Calculated properties

We ran r2SCAN+rVV10 on Sr2Zn2Sb3 [C2/m] and found that its energy above hull is 0.0 meV/atom, its cohesive energy is 3.01 eV/atom, its density is 5.59 g/cm³ and its formation energy with spin-orbit coupling is -0.772 eV/atom.
We ran r2SCAN+rVV10 on Ag2HgPdCl6 [P-1] and found that its energy above hull is 37 meV/atom, its cohesive energy is 2.64 eV/atom, its density is 5.16 g/cm³ and its formation energy with spin-orbit coupling is -0.696 eV/atom.
We ran DFT-r2SCAN on HoCuS2 [Pnma] (remark: 4f levels left out) and found that its energy above hull is 0.0 meV/atom and its density is 5.96 g/cm³.
We ran r2SCAN+rVV10 on LaAmI4 [C2/c] and found that its energy above hull is 0.0 meV/atom, its cohesive energy is 3.75 eV/atom, its density is 6.50 g/cm³ and its formation energy with spin-orbit coupling is -1.584 eV/atom.